Computed values

At the r²SCAN+U level, trigonal ZnMnSnF$_{6}$ (space group No. 163) shows a volume of 14 Å³/atom.

According to GGA-PBEsol, rhombohedral Sc$_{3}$SbTe$_{2}$ (space group No. 166) has a volume of 25 Å³/atom.

According to rVV10, orthorhombic BFCl$_{2}$ (space group No. 63) has a volume of 21 Å³/atom.

According to GGA-PBEsol, rhombohedral ordered In$_{0.5}$Ga$_{0.5}$P$_{0.5}$Sb$_{0.5}$ (space group No. 160) (+3.6% [0001] uniaxial strain) has a volume of 28 Å³/atom.